{"formula": "CaFe2O3", "sg": "Pmmn, no. 59", "xc": "PBEsol+DMFT at 600 K", "share of one kind of magnetic ion in the states at the poorer edge of the gap by DMFT [%]": 74}